Computed values

monoclinic TiFe2Pt8 [C2/m] was studied in DFT-r2SCAN, where its elastic constant C44 equals 106 GPa, its elastic constant C55 equals 54.0 GPa, its elastic constant C66 equals 115 GPa, its elastic constant C15 equals -10.2 GPa, its elastic constant C25 equals 7.8 GPa and its elastic constant C35 equals 14.2 GPa.
monoclinic CuAu2F12 [C2/c] was studied in DFT-r2SCAN, where its elastic constant C44 equals 12.8 GPa, its elastic constant C55 equals 15.6 GPa, its elastic constant C66 equals 11.1 GPa, its elastic constant C15 equals 2.2 GPa, its elastic constant C25 equals -0.8 GPa and its elastic constant C35 equals -0.3 GPa.